DFT results

Crystal; Space group; Method; mh* (3° from c) [mₑ]; Hole effective mass along b [mₑ]; Hole eff. mass (3° from bc-plane normal) [mₑ]
monoclinic C5H6N2OS; No. 14; r²SCAN+rVV10; 2.0; 2.4; 10